DFT (r2SCAN) run on AgV2O6 [P-1], at 600 K finished: frequency below which heat is carried (50%) = 90 cm-1, frequency below which heat is carried (90%) = 448 cm-1
DFT (r2SCAN) run on Ba7Ti(BO3)6 [R-3, #148], evaluated at temperature T = 300 K finished: frequency below which heat is carried (50%) = 38 cm-1, frequency below which heat is carried (90%) = 166 cm-1
r²SCAN+rVV10 run on SrCaSe2 [R-3m], at 300 K finished: frequency below which heat is carried (50%) = 77 cm-1, frequency below which heat is carried (90%) = 131 cm-1
r²SCAN+rVV10 run on VW4Se10 [R3m, #160], evaluated at temperature T = 300 K finished: frequency below which heat is carried (50%) = 74 cm-1, frequency below which heat is carried (90%) = 107 cm-1